Within HSE06 hybrid DFT, Cr2(PO4)I [P21/c] is found to have a theoretical band-gap energy of 3.1 eV.